DFT results

Te3S (space group P3121), temperature: 300, doping: 19 | DFT-r2SCAN | electron conductivity effective mass at 300 K and a carrier concentration of 10¹⁹ cm⁻³ 1.08 m_e | Fermi surface complexity factor at an electron concentration of 10¹⁹ cm⁻³ and 300 K 1.1 | best-axis power factor S²σ at optimal electron doping at 300 K for a relaxation time of 10 fs 6.9 μW/(cm K²) | hole conductivity effective mass at 300 K and a carrier concentration of 10¹⁹ cm⁻³ 0.54 m_e | N_v*K* for 10¹⁹ holes/cm³ at T = 300 K 10.9 | best-axis power factor S²σ at optimal hole doping at 300 K for a relaxation time of 10 fs 52.3 μW/(cm K²)